First-principles data

r2SCAN gives Ag₄SiO₅ (space group #82) a cell volume V (Z = 2) of 279.0 Å³.

r2SCAN predicts that TiCoSi (space group Pnma) has a cell volume V (12 atoms) of 154.3 Å³ and a volume per atom of 12.86 Å³.

vdW-DF-C09 predicts that AuRhSe₂ (gold rhodium selenide) (space group #166) has a cell volume V (hexagonal axes) of 263.6 Å³, a number of atoms in the cell of 12 and a volume per atom of 21.97 Å³.

GFN1-xTB (tight binding) predicts that WMoS4 (space group P-6m2) (remark: doubtful: it relaxed to a cell whose proportions differ from the given one's by over 8%) has a cell volume V of 103.8 Å³, a number of atoms in the cell of 6 and a volume per atom of 17.30 Å³.

PBEsol gives YSc2AlN4 (space group Cmmm) a cell volume V of 180.1 Å³ and a number of formula units Z of 2.

r2SCAN+rVV10 predicts that CaLa₅S₈ (calcium lanthanum sulfide) (space group #82) has a cell volume V (28 atoms) of 657.4 Å³ and a volume per atom of 23.48 Å³.

SevenNet-0 (machine-learned potential) gives Bi4PO4I (space group C2/m) a cell volume V of 395.5 Å³ and a number of atoms in the cell of 20.

r2SCAN gives SrMgRh intermetallic (space group #129) a cell volume V of 143.6 Å³ and a number of atoms in the cell of 6.

r2SCAN predicts that Pd₄In₃Sn₂Sb (palladium indium tin antimonide) (space group #156) has a cell volume V of 213.6 Å³, a number of formula units Z of 1 and a volume per atom of 21.36 Å³.

r2SCAN gives MgCdSi (magnesium cadmium silicide) (space group #11) a cell volume V (Z = 26) of 1652 Å³ and a volume per atom of 21.18 Å³.

r2SCAN+rVV10 predicts that CdNaOF (space group #123) has a cell volume V of 50.36 Å³, a number of formula units Z of 1 and a volume per atom of 12.59 Å³.

r2SCAN-L predicts that NbTaAl₁₀ intermetallic (space group #149) has a cell volume V of 190.1 Å³ and a number of atoms in the cell of 12.

PBE predicts that K₃AgCr₂O₈ (potassium silver chromium oxide) (space group #164) has a cell volume V of 234.4 Å³ and a number of atoms in the cell of 14.

PBEsol gives LuSbTe (space group #129) a cell volume V (6 atoms) of 156.5 Å³.

PBEsol predicts that La₂CdSiO₆ (space group #148) has a cell volume V (hexagonal axes) of 365.5 Å³ and a number of atoms in the cell of 30.

r2SCAN predicts that TiPdZn intermetallic (space group #107) has a cell volume V (6 atoms) of 89.52 Å³ and a volume per atom of 14.92 Å³.

MEAM (force field) predicts that body-centered cubic magnesium metal has a cell volume V (2 atoms) of 45.66 Å³ and a volume per atom of 22.83 Å³.

PBE+D3(BJ) gives alpha-CsPbI3 (space group Pm-3m) a cell volume V (Z = 1) of 254.7 Å³.

r2SCAN predicts that NiRh3As2 (space group P-4m2) has a cell volume V (Z = 1) of 83.28 Å³ and a volume per atom of 13.88 Å³.

PBE gives Al₃GaO₆ (aluminum gallium oxide) (space group #8) a cell volume V of 200.9 Å³, a number of formula units Z of 2 and a volume per atom of 10.04 Å³.

MACE-MPA-0 (machine-learned potential) predicts that zinc germanate (space group #74) has a cell volume V of 617.9 Å³, a number of atoms in the cell of 56 and a volume per atom of 11.03 Å³.

PBE+D3(BJ) predicts that ReWMo₂S₈ (rhenium tungsten molybdenum sulfide) (space group #187) has a cell volume V of 205.7 Å³ and a number of formula units Z of 1.

optB86b-vdW predicts that B2 ruthenium aluminide (space group #221) has a cell volume V of 26.78 Å³ and a number of atoms in the cell of 2.

r2SCAN predicts that Cd₂SSe (space group #115) has a cell volume V of 108.5 Å³ and a number of formula units Z of 1.

BEEF-vdW gives ZnPbSSe (space group #186) a cell volume V (8 atoms) of 239.3 Å³.

r2SCAN predicts that CaMn₄Ge₆ (calcium manganese germanide) (space group #121) has a cell volume V (22 atoms) of 384.6 Å³ and a volume per atom of 17.48 Å³.

PBEsol gives CaAuAl4Ge2 (space group R-3m) a cell volume V (hexagonal axes) of 479.4 Å³, a number of atoms in the cell of 24 and a volume per atom of 19.98 Å³.

PET-OMat-S (machine-learned potential) predicts that Ni₃GeSi₂ (space group #11) has a cell volume V (12 atoms) of 145.7 Å³.

PBE predicts that GeNbO₃ (space group #38) has a cell volume V of 135.5 Å³ and a number of formula units Z of 2.

MACE-MPA-0 (machine-learned potential) predicts that γ''-iron mononitride has a cell volume V (Z = 4) of 77.49 Å³.

r2SCAN+rVV10 gives InPS₄ (space group #82) a cell volume V (12 atoms) of 288.5 Å³ and a volume per atom of 24.04 Å³.

LDA predicts that niobium arsenide (space group #109) has a cell volume V of 134.4 Å³, a number of formula units Z of 4 and a volume per atom of 16.80 Å³.